DFT results

compound  theory  remark  result
Sm(0001) (P63/mmc) contact to GaSb(110) (F-43m)  r2SCAN+rVV10 with HSE06 band edges  this method failed a lab check: a barrier's change between two metals on one substrate; 4f levels left out  electron injection barrier 0.36 eV; hole injection barrier 0.25 eV
AgMg(110) on baddeleyite-type ZrO2(001)  r2SCAN+rVV10 with HSE06 band edges  -  electron injection barrier 0.87 eV
MgIn on β-Ga2O3(001)  r2SCAN with HSE06 band edges  this method failed its lab check  electron injection barrier -0.08 eV; hole injection barrier 4.27 eV
MoSSe monolayer (Se side down) supported on Fe(110)  r2SCAN+rVV10 with HSE06 band edges  this method failed a lab check: a barrier's change between two contacts, against spectra  electron injection barrier 0.898 eV; hole injection barrier 1.05 eV
In(110) (I4/mmm) contact to TiO2(112) (I41/amd)  r2SCAN+rVV10 with HSE06 band edges  this method failed a lab check: a barrier's change between two metals on one substrate  electron injection barrier 0.199 eV; hole injection barrier 3.39 eV
Bi/GaN(000-1) interface  r2SCAN with HSE06 band edges  this method failed its lab check  electron injection barrier 1.82 eV; hole injection barrier 1.33 eV
NiAl(110) (Pm-3m) contact to SrHfO3(010) (Pnma), fit 3  r2SCAN+rVV10 with HSE06 band edges  this method failed a lab check: a barrier's change between two metals on one substrate  electron injection barrier 1.43 eV; hole injection barrier 4.31 eV
NiP/InGaP2(001) interface  r2SCAN with HSE06 band edges  this method failed its lab check  electron injection barrier 0.98 eV; hole injection barrier 0.75 eV